Calculated properties

crystal  symmetry  method  result
trigonal GaInBN3  P3m1  r2SCAN  unit-cell volume 65.48 Å³; number of atoms in the cell 6
hexagonal ZnTe  P6_3mc  bond-order (force field)  unit-cell volume 109.6 Å³; number of atoms in the cell 4; volume per atom 27.41 Å³
RbTiO(AsO4)  Pna21  revPBE  unit-cell volume (Z = 8) 1026 Å³; volume per atom 16.03 Å³
orthorhombic Cs3TaS2Po2  Fmm2  revM06  unit-cell volume (Z = 4) 1427 Å³
triclinic La2Mo2O9  P-1  r2SCAN+U  unit-cell volume (Z = 2) 350.5 Å³; volume per atom 13.48 Å³
rhombohedral CdZnTe2  R3m  r2SCAN  unit-cell volume (hexagonal axes) 764.1 Å³; number of formula units Z 6; volume per atom 31.84 Å³
orthorhombic CaCoOS  Pmmm  PBE  unit-cell volume (4 atoms) 66.84 Å³
tetragonal Li2GaPTe  P4/mmm  PBEsol  unit-cell volume (Z = 1) 97.97 Å³
Sn6GePb5  P3m1  r2SCAN  unit-cell volume 441.8 Å³; number of atoms in the cell 12
In2Ga2SSe3  P3m1  LDA  unit-cell volume 198.9 Å³; number of formula units Z 1
cubic TiP  Fm-3m  r2SCAN  unit-cell volume 123.7 Å³; number of atoms in the cell 8
trigonal Na2GeTeO6  P-31c  r2SCAN  unit-cell volume (Z = 2) 238.2 Å³